MS2 predicts that NbP2 in P6/mmm, hexagonal has a cell volume V (Z = 1) of 43.98 Å³.
PBE gives TaVO5 in C2/m a cell volume V (28 atoms) of 369.7 Å³.
PBE predicts that BaSbCl in Pnma has a cell volume V (12 atoms) of 392.0 Å³ and a volume per atom of 32.67 Å³.
r2SCAN gives Mn2CoIn in F-43m (remark: not the ground state) a cell volume V of 235.0 Å³, a number of atoms in the cell of 16 and a volume per atom of 14.68 Å³.
r2SCAN predicts that cubic ZrCdO3 has a cell volume V (Z = 1) of 68.93 Å³.
SevenNet-0 (machine-learned potential) predicts that PtGeSi in P4/nmm has a cell volume V of 104.5 Å³ and a number of atoms in the cell of 6.
r2SCAN predicts that PdRhMg3 in Cmcm, orthorhombic has a cell volume V (Z = 4) of 328.2 Å³.
r2SCAN+rVV10 predicts that CaGa2Se4 in I-4 has a cell volume V (Z = 2) of 362.2 Å³.
vdW-DF3-opt1 gives Nb3Rh in Fm-3m a cell volume V of 263.3 Å³, a number of atoms in the cell of 16 and a volume per atom of 16.46 Å³.
r2SCAN+rVV10 gives Ba2HI2F in P-4m2, tetragonal a cell volume V of 170.3 Å³ and a number of formula units Z of 1.
r2SCAN+rVV10 predicts that Co5Sr2RbGe5 in P4/nmm, tetragonal has a cell volume V of 523.4 Å³ and a number of atoms in the cell of 26.
PBEsol predicts that WMoGe in I-4m2 has a cell volume V (Z = 4) of 199.7 Å³.
r2SCAN gives Bi2Ni3Se2 in R-3c, rhombohedral a cell volume V (hexagonal axes, Z = 6) of 809.8 Å³.
PBEsol gives Ra3SrCa2Se3Te3 in Cm a cell volume V (Z = 2) of 849.9 Å³.
PET-MAD-S 1.6 (machine-learned potential) predicts that LiZrIrPb in F-43m has a cell volume V of 282.1 Å³, a number of formula units Z of 4 and a volume per atom of 17.63 Å³.
PBEsol predicts that B2NP in R3m has a cell volume V (hexagonal axes) of 207.9 Å³ and a number of formula units Z of 6.
PBE predicts that KV2O13I3 in Ima2, orthorhombic has a cell volume V of 1219 Å³ and a number of atoms in the cell of 76.
PBE+D3(BJ) predicts that ReW3S5Se3 in P3m1, trigonal has a cell volume V of 219.6 Å³, a number of formula units Z of 1 and a volume per atom of 18.30 Å³.
PBEsol gives Co3Pd5 in P4/mmm a cell volume V of 105.2 Å³ and a number of formula units Z of 1.
r2SCAN gives Ti2N2ICl in P21/m a cell volume V of 240.5 Å³ and a number of atoms in the cell of 12.
EAM (force field) gives Cu5PtCo in R3m, rhombohedral a cell volume V (hexagonal axes, 21 atoms) of 252.8 Å³ and a volume per atom of 12.04 Å³.
r2SCAN+U gives PbCoPuO6 in P-31c a cell volume V of 250.6 Å³, a number of atoms in the cell of 18 and a volume per atom of 13.92 Å³.
r2SCAN predicts that ZnLiZr2Sc8 in I4/mmm, tetragonal has a cell volume V (24 atoms) of 546.9 Å³ and a volume per atom of 22.79 Å³.
PBEsol gives YKS2 in R-3m, rhombohedral a cell volume V (hexagonal axes) of 299.6 Å³ and a number of formula units Z of 3.